DFT-r2SCAN run on Cs2KNaOI2 (Immm) finished: average bond length from Na to its 2 closest atoms = 2.422 Å